Compound & Symmetry & System & Method & Formation energy from the elements [eV/atom] \\
\hline
GaAs$_{0.75}$P$_{0.25}$ & P6$_3$mc, #186 & random alloy & r²SCAN & -0.5 \\